First-principles data

Hg2Zn3Se4Te (R3m), biaxially strained by -0.5% in the (0001) plane | DFT (r2SCAN) | ε⊥ (normal to the (0001) plane): 0.366 %
Ga3Al3TeSe2S3 (P31m), -1% biaxial strain in the (0001) plane | r2SCAN+D3(BJ) | ε⊥ (normal to the (0001) plane): 0.707 %